{"formula": "BaMnWO6", "sg": "P312", "xc": "r²SCAN+U", "shear elastic modulus [GPa]": 43.2, "Young's modulus E [GPa]": 114, "negative ratio of transverse to axial strain": 0.32, "ρ_calc [g/cc]": 6.01, "bulk modulus B [GPa]": 95.7, "universal anisotropy factor A_U": 1.4}
{"formula": "Ti2MoZn intermetallic", "sg": "Fm-3m", "xc": "DFT-r2SCAN", "shear elastic modulus [GPa]": 49.5, "Young's modulus E [GPa]": 134, "negative ratio of transverse to axial strain": 0.36, "ρ_calc [g/cc]": 6.89, "bulk modulus B [GPa]": 155, "universal anisotropy factor A_U": 0.18}
{"formula": "Rb2WS4", "sg": "Pnma", "xc": "r²SCAN+rVV10", "shear elastic modulus [GPa]": 10.7, "Young's modulus E [GPa]": 26.9, "negative ratio of transverse to axial strain": 0.26, "ρ_calc [g/cc]": 3.85, "bulk modulus B [GPa]": 18.9, "universal anisotropy factor A_U": 0.24}
{"formula": "TiTc2O6 (titanium technetium oxide)", "sg": "Pbcn", "case": "non-spin-polarized", "xc": "r²SCAN+U", "shear elastic modulus [GPa]": 116, "Young's modulus E [GPa]": 301}
{"formula": "Ca1 Fe2 O24 P6 Ti2", "sg": "R3", "xc": "r²SCAN+U", "shear elastic modulus [GPa]": 51.2, "Young's modulus E [GPa]": 120, "negative ratio of transverse to axial strain": 0.17, "ρ_calc [g/cc]": 3.10, "bulk modulus B [GPa]": 55.8, "universal anisotropy factor A_U": 0.62}
{"formula": "ThPdAuSi2 (thorium palladium gold silicide)", "sg": "I-4m2", "xc": "DFT-r2SCAN", "shear elastic modulus [GPa]": 69, "Young's modulus E [GPa]": 179}
{"formula": "Ca3Fe2Ge3O12 garnet", "xc": "r²SCAN+U", "shear elastic modulus [GPa]": 76.2, "Young's modulus E [GPa]": 194, "negative ratio of transverse to axial strain": 0.27, "ρ_calc [g/cc]": 4.54, "bulk modulus B [GPa]": 141, "universal anisotropy factor A_U": 0.01}
{"formula": "Sr2CaSn2 intermetallic", "sg": "P4/mbm", "xc": "DFT-r2SCAN", "shear elastic modulus [GPa]": 25.2, "Young's modulus E [GPa]": 60.5, "negative ratio of transverse to axial strain": 0.20, "ρ_calc [g/cc]": 4.25, "bulk modulus B [GPa]": 33.6, "universal anisotropy factor A_U": 0.34}